Computed values

When reidite (ZrSiO4) is calculated with HSE06, the calculated energy band gap is 5.98 eV. Experimentally, ZrSiO4 (phase not stated) has a band gap of 6.5 eV (approximate).